Simulation summary

1. NiRhIr2 (I-4m2): r²SCAN E_form -0.01 eV per atom